- Ti₅Si₄ [No. 92], point defect Nᵢ: r²SCAN interstitial nitrogen binding energy 1.02 eV, partial atomic volume of a single added N atom 6.3 Å³, difference in total cell magnetic moment (with minus without one interstitial N atom) 0.00 Bohr magnetons